Computed values

* BaYCuCoO₅ (space group P4/nmm, no. 129): r²SCAN+U heat of formation -2.3 eV atom⁻¹
* Y₅Si₃H (space group P6₃/mcm, no. 193): DFT (r2SCAN) heat of formation -0.8 eV atom⁻¹